compound  symmetry  method  result
Cu<sub>2</sub>Se<sub>4</sub>Tl<sub>2</sub>U  C2/m  r2SCAN+rVV10  sizes of spin moments (with spin-orbit coupling, U) 1.86 μB; net spin moment (with spin-orbit coupling) 1.88 μB per formula unit
SrMnTaO5  C2/c  r2SCAN+U  sizes of spin moments (with spin-orbit coupling, Mn) 3.20 μB
TlAgFe2Cl8  R-3  r2SCAN+U+rVV10  sizes of spin moments (with spin-orbit coupling, Fe) 3.87 μB; sizes of spin moments (with spin-orbit coupling, Cl) 0.14 μB
Fe<sub>2</sub>Pt<sub>2</sub>Rh  C2/m  r2SCAN  sizes of spin moments (with spin-orbit coupling, Fe) 3.33 μB; sizes of spin moments (with spin-orbit coupling, Rh) 0.81 μB; sizes of spin moments (with spin-orbit coupling, Pt) 0.41 μB; net spin moment (with spin-orbit coupling) 8.00 μB per formula unit
Ir<sub>2</sub>PdY<sub>3</sub>  P4/mmm  r2SCAN  sizes of spin moments (with spin-orbit coupling, Ir) 0.22 μB
GeHfNi<sub>2</sub>O<sub>6</sub>  R3  r2SCAN+U  sizes of spin moments (with spin-orbit coupling, Ni) 1.67 μB
Ba2NiPuO6  Fm-3m  r2SCAN+U  sizes of spin moments (with spin-orbit coupling, Ni) 1.62 μB; sizes of spin moments (with spin-orbit coupling, Pu) 2.16 μB; net spin moment (with spin-orbit coupling) 3.88 μB per formula unit
LaEu2PdPt2Pb3  Amm2  r2SCAN  sizes of spin moments (with spin-orbit coupling, Eu) 6.73 μB
Br<sub>7</sub>Na<sub>3</sub>Pu  Cm  r2SCAN+rVV10  sizes of spin moments (with spin-orbit coupling, Pu) 3.82 μB; net spin moment (with spin-orbit coupling) 3.86 μB per formula unit
YbCmO<sub>4</sub>  R-3m  r2SCAN  sizes of spin moments (with spin-orbit coupling, Yb) 0.90 μB; sizes of spin moments (with spin-orbit coupling, Cm) 5.24 μB; sizes of spin moments (with spin-orbit coupling, O) 0.24 μB; net spin moment (with spin-orbit coupling) 3.93 μB per formula unit
CrMnTiW  F-43m  r2SCAN  sizes of spin moments (with spin-orbit coupling, Ti) 0.32 μB; sizes of spin moments (with spin-orbit coupling, W) 0.32 μB; sizes of spin moments (with spin-orbit coupling, Cr) 0.82 μB; sizes of spin moments (with spin-orbit coupling, Mn) 0.80 μB; net spin moment (with spin-orbit coupling) 0.80 μB per formula unit
rhombohedral BiCrTe2  R-3m, no. 166  r2SCAN+rVV10  sizes of spin moments (with spin-orbit coupling, Cr) 3.03 μB